First-principles data

r2SCAN meta-GGA run on CeLa₂Li₃S₆ (C2/m, no. 12) finished: field gradient Vzz (La) = 4.25 ×10²¹ V/m², field gradient's asymmetry (La) = 0.02, quadrupole coupling size (La) = 21.2 MHz, highest NQR line (La) = 4.53 MHz
r2SCAN meta-GGA run on IrAsSe (Pca2₁, no. 29) finished: field gradient Vzz (As) = 25.2 ×10²¹ V/m², field gradient's asymmetry (As) = 0.01, quadrupole coupling size (As) = 189 MHz, highest NQR line (As) = 94.7 MHz, field gradient Vzz (Se) = 10.3 ×10²¹ V/m², field gradient's asymmetry (Se) = 0.08
r2SCAN meta-GGA run on Cr₄CuSe₈ (F4̄3m, no. 216) finished: field gradient Vzz (Cu) = 0.00 ×10²¹ V/m², field gradient Vzz (Cr) = 0.71 ×10²¹ V/m², field gradient's asymmetry (Cr) = 0.00, quadrupole coupling size (Cr) = 2.56 MHz, highest NQR line (Cr) = 1.28 MHz
r2SCAN+rVV10 run on PdFr₂Te₂ (Immm, no. 71) finished: field gradient Vzz (Fr) = 18.6 ×10²¹ V/m², field gradient's asymmetry (Fr) = 0.55, field gradient Vzz (Te) = -31.6 ×10²¹ V/m², field gradient's asymmetry (Te) = 0.00
r2SCAN+rVV10 run on C₂₁H₁₅NO₃ (P1̄, no. 2) finished: field gradient Vzz (N) = -8.91 ×10²¹ V/m², field gradient's asymmetry (N) = 0.14, quadrupole coupling size (N) = 4.40 MHz, highest NQR line (N) = 3.46 MHz
r2SCAN meta-GGA run on WSrON₂ (Pca2₁, no. 29) finished: field gradient Vzz (O) = 5.88 ×10²¹ V/m², field gradient's asymmetry (O) = 0.28, quadrupole coupling size (O) = 3.64 MHz, highest NQR line (O) = 1.07 MHz
r2SCAN meta-GGA run on SrMg9Al2 (I41/amd) finished: field gradient Vzz (Sr) = -0.99 ×10²¹ V/m², field gradient's asymmetry (Sr) = 0.00, quadrupole coupling size (Sr) = 7.27 MHz, highest NQR line (Sr) = 1.21 MHz, field gradient Vzz (Al) = -1.02 ×10²¹ V/m², field gradient's asymmetry (Al) = 0.99
r2SCAN+U run on Mn₂YBaO₅ (P4/mmm, no. 123) finished: field gradient Vzz (Mn) = 1.11 ×10²¹ V/m², field gradient's asymmetry (Mn) = 0.00, quadrupole coupling size (Mn) = 8.86 MHz, highest NQR line (Mn) = 2.66 MHz
r2SCAN meta-GGA run on V₂Zr₂GeSi (P4mm, no. 99) finished: field gradient Vzz (V) = -0.19 ×10²¹ V/m², field gradient's asymmetry (V) = 0.29, quadrupole coupling size (V) = 0.238 MHz, highest NQR line (V) = 0.051 MHz, field gradient Vzz (Ge) = -0.51 ×10²¹ V/m², field gradient's asymmetry (Ge) = 0.00
r2SCAN meta-GGA run on Pt₄TaMg₃ (P4/mmm, no. 123) finished: field gradient Vzz (Ta) = 3.51 ×10²¹ V/m², field gradient's asymmetry (Ta) = 0.00, quadrupole coupling size (Ta) = 269 MHz, highest NQR line (Ta) = 57.7 MHz
r2SCAN meta-GGA run on InZnY (Imm2, no. 44) finished: field gradient Vzz (Zn) = 2.17 ×10²¹ V/m², field gradient's asymmetry (Zn) = 0.28, quadrupole coupling size (Zn) = 6.41 MHz, highest NQR line (Zn) = 1.89 MHz, field gradient Vzz (In) = 11.1 ×10²¹ V/m², field gradient's asymmetry (In) = 0.09
r2SCAN meta-GGA run on Ga₃LaCa₂ (Cmmm, no. 65) finished: field gradient Vzz (La) = -2.81 ×10²¹ V/m², field gradient's asymmetry (La) = 0.48, quadrupole coupling size (La) = 14.0 MHz, highest NQR line (La) = 2.92 MHz
r2SCAN meta-GGA run on Ir₃MnLa₂Si₄ (P4̄m2, no. 115) finished: field gradient Vzz (La) = 5.85 ×10²¹ V/m², field gradient's asymmetry (La) = 0.10, quadrupole coupling size (La) = 29.1 MHz, highest NQR line (La) = 6.23 MHz
r2SCAN meta-GGA run on LaGe₃ (P6₃/mmc, no. 194) finished: field gradient Vzz (La) = 6.64 ×10²¹ V/m², field gradient's asymmetry (La) = 0.00, quadrupole coupling size (La) = 33.1 MHz, highest NQR line (La) = 7.08 MHz, field gradient Vzz (Ge) = -6.77 ×10²¹ V/m², field gradient's asymmetry (Ge) = 0.98
r2SCAN meta-GGA run on KSrBe₂B₂O₆F (P6₃/m, no. 176) finished: field gradient Vzz (B) = 2.62 ×10²¹ V/m², field gradient's asymmetry (B) = 0.00, quadrupole coupling size (B) = 2.58 MHz, highest NQR line (B) = 1.29 MHz, field gradient Vzz (O) = 6.52 ×10²¹ V/m², field gradient's asymmetry (O) = 0.98
r2SCAN meta-GGA run on RuW₂B₂ (P4/mnc, no. 128) finished: field gradient Vzz (W) = -7.84 ×10²¹ V/m², field gradient's asymmetry (W) = 0.43, field gradient Vzz (Ru) = -0.31 ×10²¹ V/m², field gradient's asymmetry (Ru) = 0.00, quadrupole coupling size (Ru) = 3.45 MHz, highest NQR line (Ru) = 1.03 MHz
r2SCAN+rVV10 run on CrTeSe (P3m1, no. 156) finished: field gradient Vzz (Cr) = -0.70 ×10²¹ V/m², field gradient's asymmetry (Cr) = 0.00, quadrupole coupling size (Cr) = 2.54 MHz, highest NQR line (Cr) = 1.27 MHz, field gradient Vzz (Te) = -21.4 ×10²¹ V/m², field gradient's asymmetry (Te) = 0.00
r2SCAN+rVV10 run on Y₃LaNa₄Te₈ (R3̄m, no. 166) finished: field gradient Vzz (La) = 0.85 ×10²¹ V/m², field gradient's asymmetry (La) = 0.00, quadrupole coupling size (La) = 4.25 MHz, highest NQR line (La) = 0.910 MHz, field gradient Vzz (Y) = -0.48 ×10²¹ V/m², field gradient's asymmetry (Y) = 0.53
r2SCAN+rVV10 run on PbBaOS (Pca2₁, no. 29) finished: field gradient Vzz (O) = 6.34 ×10²¹ V/m², field gradient's asymmetry (O) = 0.28, quadrupole coupling size (O) = 3.92 MHz, highest NQR line (O) = 1.16 MHz, field gradient Vzz (S) = 6.02 ×10²¹ V/m², field gradient's asymmetry (S) = 0.95
r2SCAN meta-GGA run on SrCsH₂F (P4/mmm, no. 123) finished: field gradient Vzz (Cs) = -0.43 ×10²¹ V/m², field gradient's asymmetry (Cs) = 0.00, quadrupole coupling size (Cs) = 0.036 MHz, highest NQR line (Cs) = 0.008 MHz, field gradient Vzz (Sr) = -3.56 ×10²¹ V/m², field gradient's asymmetry (Sr) = 0.00
r2SCAN meta-GGA run on Au₂Sr₄O (I4/mmm, no. 139) finished: field gradient Vzz (O) = 3.72 ×10²¹ V/m², field gradient's asymmetry (O) = 0.00, quadrupole coupling size (O) = 2.30 MHz, highest NQR line (O) = 0.690 MHz
r2SCAN meta-GGA run on NiK₂H₆ (Fm3̄m, no. 225) finished: field gradient Vzz (K) = 0.00 ×10²¹ V/m², field gradient Vzz (Ni) = 0.00 ×10²¹ V/m², field gradient Vzz (H) = 1.16 ×10²¹ V/m², field gradient's asymmetry (H) = 0.00, quadrupole coupling size (H) = 0.080 MHz, highest NQR line (H) = 0.060 MHz
r2SCAN meta-GGA run on InZn₂Mg (Amm2, no. 38) finished: field gradient Vzz (Mg) = -0.59 ×10²¹ V/m², field gradient's asymmetry (Mg) = 0.11, quadrupole coupling size (Mg) = 2.84 MHz, highest NQR line (Mg) = 0.849 MHz, field gradient Vzz (In) = 6.67 ×10²¹ V/m², field gradient's asymmetry (In) = 0.35
r2SCAN meta-GGA run on FePd6Au (P4/mmm) finished: field gradient Vzz (Fe) = -1.08 ×10²¹ V/m², field gradient's asymmetry (Fe) = 0.00